Compound	Symmetry	Functional	Remark	Calculated blueshift of the absorption onset from the bandgap [eV]	Photon energy hν at the 10 per micron onset of direct absorption [eV]	Direct contribution to the absorption coefficient at 589 nm [per μm]	Theoretical maximum power conversion efficiency of a 0.5 μm thick solar cell from direct absorption [%]
Ag1 F5 Ru1	C2/c	r²SCAN shifted to the HSE06 gap	-	0.11	3.00	0.00	10.5
Ba2CuAgAs2	P-6m2	r²SCAN+rVV10 shifted to the HSE06 gap	-	0.33	1.76	17	11.4
As4 Mg3 Rb2 Si1	C222	r²SCAN+rVV10 shifted to the HSE06 gap	-	0.38	2.33	1.2	16.9
Bi1 Na2 Sb1 Se4	I-4m2	r²SCAN+rVV10 shifted to the HSE06 gap	-	0.09	0.47	46	6.5
Al1 Ba2 Bi1 Te5	Cmc21	r²SCAN shifted to the HSE06 gap + SOC	-	0.16	1.81	19	27.6
Mo3 S4 Se4 W1	P-6m2	r²SCAN+rVV10 shifted to the HSE06 gap	-	0.90	2.07	11	11.9
Nb2 S11 Tl4	P-1	r²SCAN+rVV10 shifted to the HSE06 gap	-	0.08	2.27	3.7	23.3
I12 Mn1 Tb7	R-3	r²SCAN+rVV10 shifted to the HSE06 gap	4f levels left out	0.08	1.17	7.7	21.9